r2SCAN+rVV10 with HSE06 band edges predicts that SiSe$_{2}$ (110)/RbLuS$_{2}$ (0001) has a valence band lineup (SiSe$_{2}$ measured from RbLuS$_{2}$) of -2.18 eV and a conduction band lineup (SiSe$_{2}$ measured from RbLuS$_{2}$) of -2.76 eV.
r2SCAN+U gives La3Co2ScO9 in P-3m1 a distance between the nearest cobalt and oxygen atoms of 1.85 Å, a distance between the nearest scandium and oxygen atoms of 2.02 Å and a distance between the nearest lanthanum and oxygen atoms of 2.63 Å.
hybrid DFT (HSE06) predicts that Ge on Hf's site in amorphous HfO2 (mean over sites) (remark: this method failed its lab check; a learned potential made the glass) has a charge-state transition level (+1/0) referenced to the VBM of 0.83 eV, a donor ionization energy (+1/0) of 4.79 eV, an acceptor ionization energy (0/-1) of 3.97 eV, a charge-state transition level (0/-1) under the CBM of 1.64 eV, a charge-state transition level (-1/-2) referenced to the VBM of 2.85 eV and a charge-state transition level (-1/-2) under the CBM of 2.76 eV.
DFT (r2SCAN) gives Ga3 Pt4 Sr2 Zr1 in P-4m2, #115 a Sr 4d PDOS at E$_{F}$ (states/eV/Sr atom) of 0.50, a Zr 4d PDOS at E$_{F}$ (states/eV/Zr atom) of 1.34, a Pt 5d PDOS at E$_{F}$ (states/eV/Pt atom) of 0.45, a Ga 4s PDOS at E$_{F}$ (states/eV/Ga atom) of 0.047 and a Ga 4p PDOS at E$_{F}$ (states/eV/Ga atom) of 0.59.
DFT (PBEsol) predicts that CuInBr4 in I-4 (remark: doubtful) has a hole effective mass (harmonic mean over directions) of 1.567 mₑ.
r2SCAN+rVV10 with HSE06 band edges gives Ho on Sr's site in Sr2MgSb2 in Cmc21 (site 4a at 0 0.03 0, in the growth that favours it most) a formation energy in the +1 charge state with the Fermi level at the valence band maximum of -0.47 eV and a formation energy in the 0 charge state with the Fermi level at the valence band maximum of 0.88 eV.
DFT (r2SCAN) gives O7 Ta1 Y3 in P-1, #2 a splitting of the top two valence bands of 0.01 eV.
DFT (PBEsol) gives Ba5Bi2O2 in P4/mmm an isotropic shear modulus μ (Hill approximation) of 15.61 GPa, a VRH Young's modulus of 41.38 GPa, an elastic tensor component C$_{11}$ of 55.74 GPa, an elastic tensor component C$_{12}$ of 45.52 GPa, an elastic tensor component C$_{13}$ of 21.44 GPa and an elastic tensor component C$_{33}$ of 68.09 GPa.
DFT (r2SCAN) gives Ir1 Rh1 V2 in Amm2, #38 a rigidity modulus of 115 GPa, a Young's modulus of 300 GPa, a Poisson's coefficient ν of 0.30, a crystal density of 12.2 g cm⁻³, an incompressibility K of 252 GPa and an A^U of 0.39.
DFT (r2SCAN) gives Cr1 Cu1 Ga2 in P4/mmm, #123 a number of electrons in occupied 3d states per Cr atom of 5.2, a mean energy of the filled chromium 3d states measured from the Fermi level of -2.05 eV, a number of electrons in occupied 3d states per Cu atom of 9.7, a mean energy of the filled copper 3d states measured from the Fermi level of -3.49 eV, a number of electrons in occupied 4s states per Ga atom of 1.1 and a mean energy of the filled gallium 4s states measured from the Fermi level of -7.21 eV.
DFT (r2SCAN) gives Ca4RuAg in C2/c a ruthenium electric field gradient (V$_{zz}$) of -9.89 ×10²¹ V/m², a ruthenium electric field gradient (EFG) asymmetry parameter of 0.15, a magnitude of the Ru quadrupole coupling constant of 110 MHz, a highest nuclear quadrupole resonance frequency of ruthenium of 32.9 MHz, a silver electric field gradient (V$_{zz}$) of -2.81 ×10²¹ V/m² and a silver electric field gradient (EFG) asymmetry parameter of 0.93.
r2SCAN+U gives Li5Co3O8 in P1 a valence-band separation E$_{v1}$ − E$_{v2}$ within the VBM spin channel of 0.03 eV.